Simulation summary

Compound & Symmetry & Method & Result \\
\hline
In$_2$MgGeN$_4$ & #82 & DFT (r2SCAN) & compression modulus 151 GPa \\
SnZnMg$_2$ & #123 & DFT (r2SCAN) & NN Mg–Sn separation 3.04 Å; NN Mg–Zn separation 3.04 Å \\